{"formula": "amorphous Si90H10 at 2.199 g/cm³", "xc": "r2SCAN+rVV10", "remark": "a learned potential made the glass", "Young's modulus [GPa]": 99.999, "mean coordination": 3.991, "mean bond length [Å]": 2.357, "formation energy [eV/atom]": 0.258, "pressure [GPa]": 0.154}
{"formula": "Ta2MgN4", "sg": "Cmcm, no. 63", "case": "holes", "xc": "HSE06 with spin–orbit coupling", "highest power factor over relaxation time (300 K) [×10¹⁰ W/(m K² s)]": 8.8, "highest power factor over relaxation time (600 K) [×10¹⁰ W/(m K² s)]": 24, "highest power factor over relaxation time (900 K) [×10¹⁰ W/(m K² s)]": 40}